Computed values

Be4Te3Se (P-4m2); r2SCAN+rVV10; volume of the unit cell 168.1 Å³; number of atoms in the cell 8
NaOsF6 (C2); GGA-PBEsol; volume of the unit cell 238.3 Å³; number of atoms in the cell 16
half-Heusler HfIrSb (F-43m); vdW-DF2; volume of the unit cell 273.7 Å³; number of formula units Z 4; volume per atom 22.81 Å³
1T-molybdenum disulphide; GGA-PBEsol; volume of the unit cell 52.29 Å³; number of formula units Z 1